First-principles data

r2SCAN+SOC run on NbCsOCl4 (space group C2) finished: valence-band spin splitting = 4 meV, conduction band spin-splitting energy = 0.00 meV